Calculated properties

Calculations on Ca2HgZnS4 (space group I-42m, tetragonal) with r2SCAN+rVV10 with independent particles and HSE06's gap, at 589 nm yield a Δn at 589 nm (for hν < direct Eg) of 0.091 and an index of refraction at λ = 589 nm (if hν is below the direct bandgap) of 2.36.
With r2SCAN with independent particles and HSE06's gap, at 589 nm, we obtain for Mg3As2I12 (space group P-3, trigonal) a Δn at 589 nm (for hν < direct Eg) of 0.186 and an index of refraction at λ = 589 nm (if hν is below the direct bandgap) of 2.24.